Simulation summary

| compound | space group | system | functional | remark | result |
|---|---|---|---|---|---|
| AgMgNiCl6 | C2/c | - | HSE | - | calculated minimum direct band gap 0.64 eV |
| monoclinic BiSe<sub>2</sub> | No. 12 | - | r2SCAN shifted to the HSE06 gap+SOC | - | calculated absorption threshold measured from the band-gap energy 0.18 eV; direct absorption onset at α = 10 μm⁻¹ 1.36 eV; direct absorption coefficient at 589 nm 44 per μm; η<sub>max</sub> of an ideal 0.5 μm thick solar cell (direct transitions only) 22.5 % |
| orthorhombic VAgK<sub>2</sub>S<sub>4</sub> | No. 70 | - | HSE06+D3 | - | calculated minimum direct band gap 2.44 eV |
| (221)-oriented tetragonal Y<sub>3</sub>Ge<sub>2</sub> surface | No. 127 | - | r²SCAN | - | surface energy per unit area 1.15 J/m^2 |
| SnGeBi4Se8 | - | sheet | DFT-LDA | doubtful | vacuum work function 5.77 eV |
| CaZnV2O6 | P-1 | - | r2SCAN+U | - | N<sub>V</sub> (300 K) 2.4e+20 per cm³; energy separation to the next valence band of the same spin 0.01 eV; depth of the opposite-spin valence-band top below the VBM 2.28 eV |
| orthorhombic Pb<sub>2</sub>Cs<sub>3</sub>Cl<sub>4</sub>F<sub>3</sub> | No. 44 | - | HSE | - | calculated minimum direct band gap 4.16 eV; calculated fundamental gap including spin–orbit effects 3.11 eV; calculated lowest direct bandgap including spin-orbit interaction 3.14 eV |
| monoclinic RuTa<sub>2</sub>CN<sub>2</sub> | No. 6 | - | HSE | - | formation energy from the elements -0.27 eV atom⁻¹ |
| α-V<sub>2</sub>Mg<sub>2</sub>O<sub>7</sub> | - | fluorine incorporated on the oxygen sublattice, Wyckoff position 4e at (0.32, 0.63, 0.65) | r2SCAN with HSE06 band edges | further charges may be stable | full width at half maximum of the emission band at 300 K for hole capture at charge 0 0.71 eV |
| BaAgAs | P63/mmc | - | r2SCAN+SOC | The undoped crystal's own electrons and holes change the coefficient by 10 μV/K or more up to 10¹⁸ per cm³ at 600 K and up to 10¹⁹ at 900 K, and the second set's often at heavier doping and lower temperature too. Those values hang on the gap, and on giving electrons and holes the same relaxation time. r2SCAN usually makes a gap too narrow. HSE06 gives these bands a gap of 0.65 eV | intrinsic Seebeck coefficient along the a axis at 300 K -80 μV K⁻¹; intrinsic Seebeck coefficient along the a axis at 600 K 76 μV K⁻¹; intrinsic Seebeck coefficient along the a axis at 900 K 82 μV K⁻¹; intrinsic S<sub>cc</sub>(300 K) -174 μV K⁻¹; intrinsic S<sub>cc</sub>(600 K) 9 μV K⁻¹; intrinsic S<sub>cc</sub>(900 K) 46 μV K⁻¹ |
| (100)-oriented monoclinic V<sub>4</sub>Al<sub>2</sub>O<sub>9</sub> surface | No. 15 | outermost layer O, subsurface V<sub>2</sub>O<sub>2</sub>, from the bulk band edges | HSE | - | surface electron affinity (EA) 4.28 eV |
| orthorhombic Ga<sub>4</sub>Ir<sub>5</sub>La<sub>2</sub> | No. 69 | - | r²SCAN | - | elastic tensor component C<sub>44</sub> 52.3 GPa; elastic tensor component C<sub>55</sub> 64.0 GPa; elastic tensor component C<sub>66</sub> 52.4 GPa |